Formula; Symmetry; Case; Functional; Result
Ca8N4S; F-43m, No. 216; at 600 K; r2SCAN; "median mean free path of heat carriers 15 nm; median vg (heat carriers) 3.3 km s⁻¹; median τph (heat carriers) 4.1 ps"
Mg2SiGeP2As2; C2; -; HSE06; average volume per atom 22.6 A^3/atom